First-principles data

r²SCAN gives HfPt6Sb (P4/mmm, tetragonal) an EFG asymmetry (Hf) of 0.00, an antimony electric field gradient (V_zz) of 5.26 ×10²¹ V/m² and an EFG asymmetry (Sb) of 0.00.

r²SCAN gives HfMn4Pt15 (P4/mmm, tetragonal) an EFG asymmetry (Hf) of 0.00.